r²SCAN predicts that HP-LaPdSn has a La root mean square displacement (1D RMSD) at 0 K of 0.036 Å, a Pd root mean square displacement (1D RMSD) at 0 K of 0.043 Å and a Sn root mean square displacement (1D RMSD) at 0 K of 0.038 Å.
r²SCAN gives RbF in Pm-3m a Rb root mean square displacement (1D RMSD) at 0 K of 0.052 Å and a F root mean square displacement (1D RMSD) at 0 K of 0.076 Å.